When Zn2GaAl3O8 in Cm is calculated with LDA, the unit cell volume (28 atoms) is 274.5 Å³ and the volume per atom is 9.803 Å³.

We ran r2SCAN+rVV10 on anti-ThCr2Si2-type La2BiO2 and found that its unit cell volume (10 atoms) is 233.1 Å³ and its volume per atom is 23.31 Å³.

We ran r2SCAN+U on MgNiFe4O8 in C2/m and found that its unit cell volume (28 atoms) is 292.9 Å³ and its volume per atom is 10.46 Å³.

When MnFePt2Ni8 in No. 12 is calculated with r2SCAN+rVV10, the unit cell volume is 280.1 Å³ and the number of formula units Z is 2.

We ran MACE-MPA-0 (machine-learned potential) on wurtzite InP in P63mc and found that its unit cell volume (Z = 2) is 106.7 Å³.

When In3GaP2Sb2 in No. 5 is calculated with PET-OMat-S (machine-learned potential), the unit cell volume is 470.6 Å³ and the number of formula units Z is 2.

We ran LDA on Co4W2SiGe3 in No. 38 and found that its unit cell volume is 254.2 Å³ and its number of formula units Z is 2.

When NaCd2InTe4 in No. 121 is calculated with HSE06, the unit cell volume is 591.4 Å³ and the number of formula units Z is 2.

We ran r2SCAN+rVV10 on Ba3ThTe7 in Imm2 and found that its unit cell volume is 844.1 Å³, its number of atoms in the cell is 22 and its volume per atom is 38.37 Å³.

When Mo5N4 in R-3m is calculated with r2SCAN, the unit cell volume (hexagonal axes, 27 atoms) is 287.8 Å³.

When Ba3Ho4O9 in No. 146 is calculated with PBEsol, the unit cell volume (hexagonal axes) is 790.1 Å³ and the number of formula units Z is 3.

We ran r2SCAN on Hf2CS MAX phase and found that its unit cell volume is 118.2 Å³, its number of atoms in the cell is 8 and its volume per atom is 14.78 Å³.

We ran PBEsol on TaWSi2C4 in No. 156 and found that its unit cell volume (8 atoms) is 94.40 Å³.

When CoGe2 in I4/mcm is calculated with PET-OMat-S (machine-learned potential), the unit cell volume (12 atoms) is 170.4 Å³.

We ran r2SCAN+rVV10 on ZrNb2AsTe3 in No. 11 and found that its unit cell volume (Z = 2) is 359.2 Å³.

When ZrCoNi4 in No. 216 is calculated with r2SCAN, the unit cell volume is 297.1 Å³ and the number of atoms in the cell is 24.